First-principles data

crystal; space group; method; remark; result
TaSe3; #59; r²SCAN+rVV10; elastically unstable; "C44 7.5 GPa; C55 -8.2 GPa; C66 39.6 GPa"
V2O5; #1; r²SCAN+rVV10; -; "C45 4.4 GPa; C46 0.7 GPa; C56 -5.9 GPa"